First-principles data

* nickel monofluoride (No. 119): r2SCAN total magnetic moment 1.19 μB per formula unit